Computed values

| crystal | space group | theory | result |
|---|---|---|---|
| intermetallic Y3Ru2Cu | P4/mmm, tetragonal | DFT-r2SCAN | phonon-induced electrical resistivity parallel to the basal plane at 300 K 15.34 micro-ohm cm; e-ph resistivity at 300 K (I ∥ c) 9.903 micro-ohm cm; electron-phonon coupling constant λ 0.251; average distance an electron travels between collisions at 300 K 11.94 nm |
| intermetallic In2AuSn2 | P3m1, trigonal | DFT-r2SCAN | phonon-induced electrical resistivity parallel to the basal plane at 300 K 19.15 micro-ohm cm; e-ph resistivity at 300 K (I ∥ c) 21.00 micro-ohm cm; electron-phonon coupling constant λ 0.812; average distance an electron travels between collisions at 300 K 6.274 nm |
| intermetallic Ru2Ni | I4/mmm, tetragonal | DFT-r2SCAN | phonon-induced electrical resistivity parallel to the basal plane at 300 K 10.68 micro-ohm cm; e-ph resistivity at 300 K (I ∥ c) 17.91 micro-ohm cm; average distance an electron travels between collisions at 300 K 4.702 nm |
| TiTaAlC | P-6m2 | DFT-PBEsol | phonon-induced electrical resistivity parallel to the basal plane at 300 K 16.91 micro-ohm cm; e-ph resistivity at 300 K (I ∥ c) 32.25 micro-ohm cm; electron-phonon coupling constant λ 0.196; average distance an electron travels between collisions at 300 K 10.56 nm |
| Zr5TiN6 | P-6m2 | DFT-r2SCAN | phonon-induced electrical resistivity parallel to the basal plane at 300 K 37.89 micro-ohm cm; e-ph resistivity at 300 K (I ∥ c) 11.70 micro-ohm cm; electron-phonon coupling constant λ 0.429; average distance an electron travels between collisions at 300 K 7.274 nm |